First-principles data

CaFe2Si2 (I4/mmm) was studied in DFT-r2SCAN, where its unit cell volume (Z = 2) equals 158.0 Å³.

Within PET-OMAD-S (machine-learned potential), ScHf5 (P-62m) is found to have a unit cell volume (Z = 1) of 130.9 Å³ and a volume per atom of 21.81 Å³.

Within DFT-PBEsol, hafnium molybdenum germanide (HfMoGe) (#62) is found to have a cell volume (Z = 4) of 201.5 Å³.

Within r²SCAN+D3(BJ), Xe (#229) is found to have a cell volume V of 125.4 Å³ and a number of atoms in the cell of 2.

PdF4 (C2) was studied in r²SCAN+rVV10, where its unit cell volume equals 240.4 Å³ and its number of formula units Z equals 4.

Within r²SCAN+rVV10, thallium indium aluminum sulfide (Tl4In3AlS8) (#9) is found to have a cell volume V of 1713 Å³, a number of formula units Z of 4 and a volume per atom of 26.77 Å³.

MnFe4Al3 (P4/mmm) was studied in DFT-r2SCAN (remark: doubtful: it relaxed to a cell whose proportions differ from the given one's by over 8%), where its conventional cell volume (Z = 1) equals 101.1 Å³.

SrMgAl4 intermetallic (#191) was studied in HISS, where its unit cell volume (6 atoms) equals 133.7 Å³.

Within r²SCAN+rVV10, lanthanum yttrium selenide (LaYSe2) (#123) is found to have a cell volume V of 104.0 Å³, a number of atoms in the cell of 4 and a volume per atom of 26.00 Å³.

Tb4GaSbS9 (#41) was studied in r²SCAN+D4, where its conventional cell volume (120 atoms) equals 2626 Å³.

ZnInPS (#29) was studied in DFT-HSE06, where its cell volume V equals 365.4 Å³ and its number of formula units Z equals 4.

Within DFT-r2SCAN, lutetium platinum sulfide (Lu2PtS4) (#65) is found to have a unit-cell volume of 294.1 Å³ and a number of atoms in the cell of 14.

C5H4N2O5Pb (#14) was studied in r²SCAN+rVV10, where its conventional cell volume equals 718.8 Å³, its number of atoms in the cell equals 68 and its volume per atom equals 10.57 Å³.

Cd4MgHgZn2Te8 (#44) was studied in DFT-HSE06, where its unit cell volume equals 1071 Å³, its number of atoms in the cell equals 32 and its volume per atom equals 33.46 Å³.

LiMnPO4 (#9) was studied in r²SCAN+U, where its cell volume V (Z = 4) equals 351.4 Å³.

AgAuZnSiTe4 (I-4) was studied in DFT-HSE06, where its cell volume V (16 atoms) equals 475.3 Å³.

Within DFT-r2SCAN, KHfBr2Cl (#63) is found to have a volume of the unit cell of 575.8 Å³, a number of atoms in the cell of 20 and a volume per atom of 28.79 Å³.

Within DFT-PBEsol, indium gallium aluminum oxide (InGa2AlO6) (#12) is found to have a cell volume V of 442.0 Å³, a number of formula units Z of 4 and a volume per atom of 11.05 Å³.

Within DFT-r2SCAN, B1 HoAs is found to have a unit cell volume of 192.5 Å³, a number of atoms in the cell of 8 and a volume per atom of 24.06 Å³.

In3SbTe2 (#71) was studied in DFT-r2SCAN, where its unit cell volume (Z = 2) equals 352.8 Å³.

Within DFT-r2SCAN, niobium molybdenum silicide (Nb5MoSi2) (#115) is found to have a volume of the unit cell (8 atoms) of 129.4 Å³.

InAlAsSb (P2221) was studied in DFT (LDA), where its unit cell volume equals 222.7 Å³, its number of formula units Z equals 2 and its volume per atom equals 27.84 Å³.

Within DFT-PBEsol, barium strontium cobalt oxide (Ba3SrCo2O9) (#164) is found to have a unit-cell volume (15 atoms) of 213.2 Å³.

Within DFT-r2SCAN, zinc rhodium fluoride (ZnRhF6) (#148) is found to have a conventional cell volume (hexagonal axes, 24 atoms) of 293.3 Å³ and a volume per atom of 12.22 Å³.